Formula & Symmetry & Theory & Result \\
\hline
ZnCeLiAs2 & P3m1 & r2SCAN meta-GGA & in-plane (ab) hole effective mass 40 m₀ \\
h-ScFeO3 & - & r2SCAN+U & in-plane (ab) hole effective mass 4.8 m₀; mh* along c 1.8 m₀ \\
aluminum arsenate (AlAsO4) & P3121 & r2SCAN meta-GGA & in-plane (ab) hole effective mass 18 m₀; mh* along c 4.7 m₀ \\
LiBrF6 & C2/m & r2SCAN+rVV10 & effective mass of holes at an angle of 17° to [101] 2.6 m₀; effective mass of holes at an angle of 17° to [10−1] 5.1 m₀; effective mass of holes in the b direction 9.8 m₀ \\
AuNa6F12 & P-1 & r2SCAN meta-GGA & effective mass of holes at an angle of 8° to [10−1] 38 m₀ \\
NZP-type KHf2P3O12 & - & r2SCAN meta-GGA & in-plane (ab) hole effective mass 1.8 m₀; mh* along c 6.4 m₀ \\
2H-TaSe2 & P63/mmc & r2SCAN+rVV10 & in-plane (ab) hole effective mass 1.1 m₀; mh* along c 2.8 m₀ \\
ReNaRbBr6 & P-31c & r2SCAN+rVV10 & in-plane (ab) hole effective mass 5.7 m₀; mh* along c 20 m₀ \\
FeAcO3 & Imma & r2SCAN+U & hole effective mass along a 0.63 m₀; mh* along c 0.94 m₀; effective mass of holes in the b direction 2.1 m₀ \\
Na2Mg(SO4)2·4H2O & P21/c & r2SCAN meta-GGA & effective mass of holes in the b direction 22 m₀ \\
NaRb5O2Se & P4/mmm & r2SCAN+rVV10 & in-plane (ab) hole effective mass 2.5 m₀ \\
Cu2SrF8 & I-4 & r2SCAN meta-GGA & mh* along c 28 m₀ \\